{"compound": "GaN", "system": "Al_i diffusion, wurtzite, q=+3", "method": "r2SCAN", "remark": "this method missed its lab check", "migration barrier (within the (0 0 1) plane) [eV]": 1.22}
{"compound": "MgH4S2I2", "space_group": "Cmm2, No. 35", "method": "r2SCAN+rVV10", "field gradient Vzz (I) [×10²¹ V/m²]": -14.9, "field gradient's asymmetry (I)": 0.25, "quadrupole coupling size (I) [MHz]": 247, "highest NQR line (I) [MHz]": 73.3}
{"compound": "Y4Ga2O (101) surface", "space_group": "I4/mmm, No. 139", "method": "r2SCAN+rVV10", "work function [eV]": 2.71}
{"compound": "Li2TaNbO4", "space_group": "Pmma, No. 51", "method": "DD-RSH-CAM with spin-orbit coupling", "calculated band gap [eV]": 2.73}
{"compound": "P2TeS8", "space_group": "C2/m, No. 12", "method": "r2SCAN+rVV10", "energy above hull [meV/atom]": 87, "cohesive energy [eV/atom]": 3.17, "density [g/cm³]": 2.56, "formation energy with spin-orbit coupling [eV/atom]": -0.052}
{"compound": "CaPt2Al2 (105) surface", "space_group": "I4/mmm, No. 139", "method": "r2SCAN", "surface energy [J/m2]": 1.29}
{"compound": "CaCd7O8", "space_group": "P3m1, No. 156", "method": "SevenNet-l3i5 (machine-learned potential)", "bulk modulus [GPa]": 94}
{"compound": "MgCd3Ge2O8", "space_group": "R-3m, No. 166", "method": "r2SCAN", "hole mass (harmonic mean over directions) [m_e]": 1.188}
{"compound": "FeTaTe2", "space_group": "Cm, No. 8", "method": "r2SCAN+rVV10 shifted to the HSE06 gap", "calculated onset above band gap [eV]": 0.17, "onset of direct absorption at 10 per μm [eV]": 0.35, "direct absorption at 589 nm [per μm]": 29, "efficiency of an ideal solar cell 0.5 μm thick by direct absorption [%]": 0.2}
{"compound": "Rb2TiBr4I2 (110) surface", "space_group": "C2/m, No. 12", "system": "12.4 Å film", "method": "HSE06", "surface electron affinity [eV]": 4.15}
{"compound": "TlCuTcBr6", "space_group": "P312, No. 149", "method": "r2SCAN+rVV10 shifted to the HSE06 gap", "refractive index at 589 nm (across c)": 2.46, "refractive index at 589 nm (along c)": 2.66}
{"compound": "Ca2Au2Sn", "space_group": "Immm, No. 71", "method": "r2SCAN", "unscreened plasma energy of free electrons [eV]": 3.99, "least unscreened plasma energy over polarisations [eV]": 2.17, "lowest plasmon [eV]": 10.75, "plasmonic quality −ε1/ε2 at 633 nm": 0.87, "sunlight absorbed by an opaque piece [%]": 35, "daylight through a 10 nm film [%]": 32}
{"compound": "AlGa3Te6", "space_group": "P1", "method": "r2SCAN", "remark": "without LO-TO splitting", "top optical phonon [cm-1]": 342}
{"compound": "Pd2Cl5F3", "space_group": "Cm, No. 8", "system": "-3.6% biaxial strain in the (001) plane", "method": "HSE06", "calculated smallest direct gap [eV]": 1.270}
{"compound": "Na2CaUO4", "space_group": "P2/m, No. 10", "method": "r2SCAN+U", "volume [Å³/atom]": 14.3}
{"compound": "PtAg3", "space_group": "Pm-3m, No. 221", "system": "+3% uniaxial strain along [111]", "method": "EAM (force field)", "lowest optical phonon at the zone centre (negative if imaginary) [cm⁻¹]": 90.60}
{"compound": "Ni3Pt", "space_group": "Pmmm, No. 47", "method": "r2SCAN", "states at the Fermi level per eV per atom of its element (Ni 3d)": 1.33, "states at the Fermi level per eV per atom of its element (Pt 5d)": 0.51}
{"compound": "ScHf3N2S2", "space_group": "P3m1", "method": "r2SCAN", "volume [Å³/atom]": 14.3}
{"compound": "1T-CrTe2", "method": "r2SCAN+rVV10", "volume [Å³/atom]": 26.1}
{"compound": "Cu2Al2Se3S", "space_group": "C2, No. 5", "method": "r2SCAN", "calculated Kane energy of the transition across the least direct gap [eV]": 1.61}
{"compound": "La4Cu2Ag5", "space_group": "P2/m, No. 10", "method": "r2SCAN", "elastic constant (C11) [GPa]": 77.8, "elastic constant (C12) [GPa]": 47.1, "elastic constant (C13) [GPa]": 52.9, "elastic constant (C22) [GPa]": 74.0, "elastic constant (C23) [GPa]": 54.9, "elastic constant (C33) [GPa]": 68.7}
{"compound": "As2O2Te", "space_group": "I4/mmm", "method": "MACE-MPA-0 (machine-learned potential)", "remark": "without LO-TO splitting", "top optical phonon [cm-1]": 379}
{"compound": "MgNiCu2", "space_group": "I4/mmm", "method": "r2SCAN", "reflectance (450 nm) [%]": 59, "reflectance (550 nm) [%]": 63, "reflectance (633 nm) [%]": 60, "reflectance (650 nm) [%]": 60}
{"compound": "La4AgGeN", "space_group": "Cmcm", "method": "r2SCAN", "interband ε2 (0.5 eV)": 47, "interband ε2 (0.75 eV)": 33, "interband ε2 (1 eV)": 26, "interband ε2 (1.25 eV)": 24, "interband ε2 (1.5 eV)": 21, "interband ε2 (2 eV)": 14}